Calculated properties

compound  space group  case  method  remark  result
CuMg₅Cl₁₂  C2/m  -  r2SCAN+U+rVV10  -  total magnetic moment per atom 0.06 μ_B/atom
Ca₂LaSi₄  Immm  -  r²SCAN  -  La 5d orbital occupancy per atom 2.4; occupied La 5d band center relative to the Fermi level -2.44 eV; La 4f orbital occupancy per atom 0.2; occupied La 4f band center relative to the Fermi level -1.46 eV; Si 3p orbital occupancy per atom 3.2; occupied Si 3p band center relative to the Fermi level -3.34 eV
β-NaFeO2-type MgSiN₂  -  hydrogen interstitial  DD-RSH-CAM  -  (1-/1+) CTL above the VBM 4.08 eV; (1-/1+) CTL below the CBM 2.36 eV
MnSnSiO6  P312  -  r2SCAN+U  -  enthalpy of formation -2.26 eV per atom
CdFe₂AsO₄  C2/c  -  r2SCAN+U  -  electron effective mass along the c axis 0.057 m₀; effective mass of electrons normal to the (100) plane 1.8 m₀; electron effective mass along [010] 4.4 m₀
Tl₄Dy₃YS₈  R3̄m  -  r2SCAN+rVV10  -  ab-plane hole mass 0.60 m₀; mh* (∥ c) 0.20 m₀
Li₂Sn(OH)₆  P2₁/c  evaluated at temperature T = 300 K  r²SCAN  -  cutoff frequency for 50% of the phonon heat transport in 100 nm grains 66 cm^-1; cutoff frequency for 90% of the phonon heat transport in 100 nm grains 189 cm^-1
RbCu₂VS₄  Ama2  -  r²SCAN  signs depend on the cell's orientation  ionic Pockels coefficient r33 0.42 pm/V; ionic Pockels coefficient r42 -0.03 pm/V; ionic Pockels coefficient r23 -0.45 pm/V; ionic Pockels coefficient r51 -0.18 pm/V; ionic Pockels coefficient r13 0.79 pm/V
BaAgZnSn₂  I4̄m2  -  r²SCAN  -  plasma frequency ωp 4.36 eV; rms Fermi velocity ⟨v_F²⟩^(1/2) 7.76 ×10⁵ m/s; interconnect figure of merit ρλ 21.1 ×10⁻¹⁶ Ω m²; lowest plasma frequency ωp 3.83 eV; Drude plasma energy (maximum over directions) 4.60 eV; electrical resistivity times electron mean free path (ρ·λ) for transport along the best axis 19.7 ×10⁻¹⁶ Ω m²
orthorhombic Cu₃Sn(001)/cubic BaO(100)  -  -  r2SCAN+rVV10  this method failed a lab check: work of separation  work of separation (WoS) 0.67 J/m²
Y4CoAl  F-43m  -  r²SCAN  -  electric field gradient (EFG) Vzz at cobalt nuclei 4.62 ×10²¹ V/m²; (Vxx − Vyy)/Vzz at the Co site 0.00; magnitude of the Co quadrupole coupling constant 46.9 MHz; Co NQR frequency ν_NQR (highest line) 10.1 MHz; electric field gradient (EFG) Vzz at aluminum nuclei 1.07 ×10²¹ V/m²; (Vxx − Vyy)/Vzz at the Al site 0.00
Nb₃WB₄  Pm  -  r²SCAN  -  plasma frequency ωp 5.18 eV; rms Fermi velocity ⟨v_F²⟩^(1/2) 6.46 ×10⁵ m/s; interconnect figure of merit ρλ 12.7 ×10⁻¹⁶ Ω m²; lowest plasma frequency ωp 4.45 eV; Drude plasma energy (maximum over directions) 5.95 eV; electrical resistivity times electron mean free path (ρ·λ) for transport along the best axis 10.1 ×10⁻¹⁶ Ω m²
Ag₃In(IO₃)₆  P1̄  -  r²SCAN  -  enthalpy of formation -0.45 eV per atom
Zr3SeS5  R3  -  r²SCAN  -  calculated electronic band gap 1.07 eV
AlBrF  P1̄  -  HSE06+D3(BJ)  -  calculated electronic band gap 4.13 eV
BaCa₂Pd  Cmcm  -  r²SCAN  -  elastic constant C44 8.3 GPa; elastic constant C55 14.9 GPa; elastic constant C66 13.8 GPa
Cs₂TlAlCl₆  P4/mmm  -  r²SCAN  -  enthalpy of formation -1.68 eV per atom
Y₃Mg₃IrCuAl  P6̄  -  r²SCAN  -  Re(ε) at 633 nm -7.6; imaginary part of the dielectric constant at a wavelength of 633 nm 20
Sc₆Ge₂Se₃S  C2/m  -  r²SCAN  -  shear modulus 57.3 GPa; Young's modulus E 141 GPa; negative ratio of transverse to axial strain 0.23; calculated density 4.67 g/cc; bulk modulus −V(∂P/∂V) 85.5 GPa; AU 0.42
VCoPt₂  P4/mmm  -  r²SCAN  -  volume dependence of the magnetic moment, ∂ln m/∂ln V 1.42; bulk modulus −V(∂P/∂V) 217 GPa
Li3ZrCl7  Cm  -  r2SCAN+rVV10 shifted to the HSE06 gap  -  refractive index at 589 nm in a direction 20° from the a axis 1.69; refractive index nb at 589 nm 1.71; RI at 589 nm (17° from the c axis) 1.72
Co₁₂P₇  P6̄  -  r²SCAN  -  Co 3d orbital occupancy per atom 8.0; occupied Co 3d band center relative to the Fermi level -2.30 eV; P 3p orbital occupancy per atom 3.7; occupied P 3p band center relative to the Fermi level -5.85 eV
BaPd₃O₄  Pm3̄n  -  r²SCAN  -  reflectance trough wavelength 620 nm; reflectance at the dip 31 %
PO₂  Im3̄  -  HSE06+D3(BJ)  -  lowest optical phonon frequency at Γ (imaginary shown as negative) 58.22 cm^-1